DFT results

trigonal silver fulminate (AgNCO) was studied in r2SCAN meta-GGA, where its volume of the conventional unit cell (hexagonal axes, 72 atoms) equals 1191 Å³.
Within r2SCAN meta-GGA, PdPt<sub>2</sub>NiGe<sub>2</sub> (#156) is found to have a conventional cell volume (Z = 1) of 90.31 Å³ and a volume per atom of 15.05 Å³.
In<sub>3</sub>GaP<sub>3</sub>As (#6) was studied in HSE06 hybrid DFT, where its unit cell volume equals 199.5 Å³ and its number of formula units Z equals 1.
Sr<sub>2</sub>TeSe<sub>2</sub> (#139) was studied in DFT (PBEsol), where its cell volume V equals 297.0 Å³ and its number of formula units Z equals 2.
Within PET-OMAD-S (machine-learned potential), Ga<sub>3</sub>As<sub>2</sub>Sb (#119) is found to have a volume of the unit cell of 294.8 Å³ and a number of formula units Z of 2.
Within r2SCAN meta-GGA, VB<sub>2</sub> (#166) is found to have a unit cell volume (hexagonal axes) of 149.0 Å³ and a number of atoms in the cell of 18.
Within DFT-LDA, Al2In2AsSb3 (C2) is found to have a volume of the unit cell of 467.5 Å³ and a number of formula units Z of 2.
Within DFT (PBEsol), Hf4RhIn (P4/mmm) is found to have a unit cell volume of 119.4 Å³, a number of atoms in the cell of 6 and a volume per atom of 19.90 Å³.
BaTa<sub>2</sub>O<sub>6</sub> (#51) was studied in r2SCAN meta-GGA, where its unit cell volume (18 atoms) equals 254.2 Å³.
Ga<sub>2</sub>AlN<sub>3</sub> (#156) was studied in r2SCAN+D3(BJ), where its cell volume V (Z = 1) equals 67.21 Å³.
Within r2SCAN meta-GGA, CsLuO<sub>2</sub> (#166) is found to have a cell volume (hexagonal axes, Z = 3) of 212.2 Å³.
Within DFT (PBE), HfSbNS (#11) is found to have a volume of the conventional unit cell of 331.2 Å³, a number of formula units Z of 4 and a volume per atom of 20.70 Å³.
Within HISS, Ti<sub>2</sub>NbNi (#123) (remark: doubtful: it relaxed to a cell whose proportions differ from the given one's by over 8%) is found to have a unit cell volume of 61.36 Å³ and a number of formula units Z of 1.
Zr<sub>3</sub>Ru<sub>2</sub>Cu (#65) was studied in r2SCAN meta-GGA, where its unit cell volume equals 208.1 Å³, its number of atoms in the cell equals 12 and its volume per atom equals 17.34 Å³.
Cs2AgAs (Cmcm) was studied in r2SCAN meta-GGA, where its unit-cell volume equals 591.5 Å³, its number of formula units Z equals 4 and its volume per atom equals 36.97 Å³.
WMoSi4 (I41/amd) was studied in MACE-MPA-0 (machine-learned potential), where its cell volume V (24 atoms) equals 324.8 Å³.
Within DFT (PBEsol), alpha-CsCl (Pm-3m) is found to have a cell volume V of 67.48 Å³ and a number of atoms in the cell of 2.
Within r2SCAN+U, TiSnF<sub>6</sub> (#148) is found to have a volume of the conventional unit cell (hexagonal axes) of 379.2 Å³, a number of atoms in the cell of 24 and a volume per atom of 15.80 Å³.
AuGaTe<sub>2</sub> (#122) was studied in r2SCAN+rVV10, where its cell volume V (Z = 4) equals 473.3 Å³.
cubic BaTiO<sub>3</sub> (#221) was studied in DFT (PBE), where its cell volume (Z = 1) equals 65.47 Å³.
Within r2SCAN meta-GGA, Al<sub>3</sub>NPAs (#156) is found to have a unit-cell volume of 210.3 Å³ and a number of atoms in the cell of 12.
LiAgSnNi<sub>3</sub>O<sub>8</sub> (#160) was studied in PET-OMat-S (machine-learned potential), where its conventional cell volume (hexagonal axes, Z = 3) equals 480.1 Å³.
Within r2SCAN meta-GGA, Zr<sub>3</sub>TcOs<sub>2</sub> (#71) is found to have a volume of the conventional unit cell (24 atoms) of 420.2 Å³.
Hf<sub>3</sub>TiN<sub>4</sub> (#221) was studied in r2SCAN meta-GGA, where its unit-cell volume equals 89.28 Å³ and its number of formula units Z equals 1.